Computed values

DFT (PBEsol) predicts that rutile SnO2 in P42/mnm (-1% biaxial strain in the (001) plane) has an out-of-plane strain normal to (001) of 0.746 %.

DFT (PBEsol) gives B3N2As in I-4m2 (+0.8% biaxial strain in the (001) plane) an out-of-plane strain normal to (001) of -0.420 %.

DFT (PBEsol) gives ordered ZnS0.5Te0.5 in P-4m2 (+2.4% biaxial strain in the (001) plane) an out-of-plane strain normal to (001) of -2.922 %.

DFT (PBEsol) gives Ga2AlN3 in I-4m2 (+1% biaxial strain in the (001) plane) an out-of-plane strain normal to (001) of -1.105 %.

DFT (PBEsol) gives CuAu-ordered Ga2PAs in P-4m2 (-1% biaxial strain in the (001) plane) an out-of-plane strain normal to (001) of 0.881 %.

DFT (PBEsol) gives γ-titanium aluminide in P4/mmm (+1.5% biaxial strain in the (001) plane) an out-of-plane strain normal to (001) of -1.610 %.

DFT (PBEsol) predicts that GaBAs2 in P-4m2 (+1% biaxial strain in the (001) plane) has an out-of-plane strain normal to (001) of -0.698 %.

DFT (PBEsol) gives TiSi3C4 in P-4m2 (-2% biaxial strain in the (001) plane) an out-of-plane strain normal to (001) of 1.564 %.